compound; symmetry; case; theory; result
V3Si0.25Sn0.75; Pm-3n, No. 223; substitutionally disordered alloy; DFT (r2SCAN); "mean nearest-neighbor V–Si bond distance 2.64 angstrom; mean nearest-neighbor V–Sn bond distance 2.79 angstrom"
K2PtAs2Se6; P-3, No. 147; -; r2SCAN+rVV10; "electron DOS mass mde 2.8 m₀; effective DOS Nc (T = 300 K) 1.2e+20 cm⁻³; splitting between the lowest and second-lowest conduction bands 0.60 eV; effective mass of a hole (m*h) 1.7 m₀; m*_DOS,h 3.3 m₀; effective valence band density of states (300 K) 1.5e+20 cm⁻³"